According to PBEsol, MnCoIrGe (space group F-43m) has a transport spin polarization P (majority minus minority) of 100 %.